Computed values

| Crystal | Symmetry | Case | Theory | Remark | Result |
|---|---|---|---|---|---|
| Y$_2$Fe$_2$Co$_{15}$ | R$\bar{3}$m | - | r2SCAN+SOC | - | spin magnetisation 1.47 T |
| GaAlNP | P3m1 | - | SevenNet-l3i5 (machine-learned potential) | - | lowest optical phonon at the zone centre (negative if imaginary) 63.84 cm⁻¹ |
| Ga$_2$Si$_2$O$_7$ | P2$_1$/c | - | DFT-HSE06 | - | electronic permittivity 2.94; refractive index 1.72; birefringence 0.030; reflectance below the gap 0.069; electronic polarisability 11.3 Å³ per formula unit |
| Cd2ZnWO6 | P21/c | +4.5% shear strain between [001] and [010] | DFT-r2SCAN | - | electron effective mass 0.78 m_e |
| Fe2TaTe3 | P21/m | - | r2SCAN+rVV10 | - | rms displacement at 298 K (Fe, a) 0.099 Å; rms displacement at 298 K (Fe, b) 0.097 Å; rms displacement at 298 K (Fe, c) 0.094 Å; rms displacement at 298 K (Ta, a) 0.091 Å; rms displacement at 298 K (Ta, b) 0.102 Å; rms displacement at 298 K (Ta, c) 0.085 Å |
| Sr$_4$Cu$_3$In | Pmm2 | - | DFT-r2SCAN | - | bulk modulus 28 GPa |
| Pt$_7$Cu$_2$ | P$\bar{3}$1m | - | DFT-r2SCAN | - | electrons per atom (filled shells, Pt 5d) 9.0; band centre from the Fermi level (filled shells, Pt 5d) -3.36 eV; electrons per atom (filled shells, Cu 3d) 9.8; band centre from the Fermi level (filled shells, Cu 3d) -2.10 eV |
| Sr$_2$CuO$_2$IBr | I4mm | - | r2SCAN+U+rVV10 | - | electrons per atom (filled shells, Br 4p) 5.7; band centre from the valence band top (filled shells, Br 4p) -2.16 eV |
| K$_2$NiSe$_2$ | Immm | - | DFT-HSE06 | - | volume 25.9 Å³/atom |
| C$_{13}$H$_{15}$NO$_5$ | P$\bar{1}$ | - | r2SCAN+rVV10 | - | hole mass (at 2° from [1−10]) 5.1 m_e; hole mass (at 11° from the normal to the ab plane) 17 m_e |
| RaB$_2$SnO$_6$ | R$\bar{3}$ | v$_{Sn}^{0}$ center, 40-site supercell | optB88-vdW | - | calculated widest gap near the Fermi level 3.461 eV |
| Na$_2$Ca$_2$(CO$_3$)$_3$ | Amm2 | temperature: 300 K | DFT-r2SCAN | - | median speed (heat carriers) 3.3 km/s |
| Sr$_7$GeN$_6$ | Pbcn | N$_{i}$ center | r2SCAN with HSE06 band edges | further charges may be stable | zero phonon line (hole capture at charge 0) 1.37 eV; relaxation energy (hole capture at charge 0) 0.65 eV; mean phonon energy (hole capture at charge 0) 78 meV; classical barrier to nonradiative capture (hole capture at charge 0) 0.20 eV; emission peak if radiative (hole capture at charge 0) 0.72 eV; emission width at 300 K (hole capture at charge 0) 0.56 eV |
| hexagonal YGaO3 | P63cm | (10-10) surface, ending in O over YGaO, O and YGaO3, from the bulk band edges | DFT-HSE06 | - | surface electron affinity 1.81 eV |
| MnF4 | P21/c | - | r2SCAN+U+rVV10 | - | magnetic moment 0.00 μB/atom |
| BGe2As | I-42d | - | PET-MAD-S 1.6 (machine-learned potential) | - | shear modulus (Hill average) 58.96 GPa; Young's modulus (Hill average) 145.0 GPa; elastic constant C11 149.2 GPa; elastic constant C12 58.92 GPa; elastic constant C13 60.41 GPa; elastic constant C33 146.4 GPa |
| SrCa$_3$Hf$_4$O$_{12}$ | Pm | v$_{Sr}$ center | r2SCAN with HSE06 band edges | further charges may be stable | emission width at 300 K (electron capture at charge -1) 0.69 eV |
| C$_{12}$H$_{15}$IO$_6$ | P2$_1$ | - | r2SCAN+rVV10 | - | volume 8.9 Å³/atom |
| LiZnP | F$\bar{4}$3m | - | DFT-r2SCAN | - | powder d 41.5 pm/V; largest d with pump and harmonic polarised alike 56.7 pm/V; refractive index 2.961; Miller ratio 0.088 pm/V |
| Fe2CoNiB4 | Pm | Amm2 order | DFT-PBEsol | doubtful: it relaxed to a cell whose proportions differ from the given one's by over 8% | magnetic moment 0.15 μB/atom |
| Ba2MgRe2N6 | R-3m | - | DFT-HSE06 | - | calculated least direct gap 2.89 eV; calculated band gap with spin-orbit coupling 2.52 eV; calculated least direct gap with spin-orbit coupling 2.87 eV |
| Mg$_4$Pt$_5$Sn$_6$ | R3m | - | DFT-r2SCAN | - | mean Bader basin volume (Mg) 6.2 Å³; mean Bader basin volume (Pt) 30.5 Å³; mean Bader basin volume (Sn) 23.3 Å³ |
| Zr$_3$Ti$_4$N$_7$ | R$\bar{3}$m | C$_{N}$ center (site 4 of 4), with 14.3% carbon | WC | - | density of states within about 0.4 eV of the Fermi level 0.368 states/eV per atom |
| YCu3(OH)6Cl3 | P-3m1 | - | r2SCAN+U | - | energy above hull 0.0 meV/atom; density 3.65 g/cm³ |